crystal	space group	theory	unit cell volume (18 atoms) [Å³]
K2BiOF5	I4mm	DFT (LDA)	302.0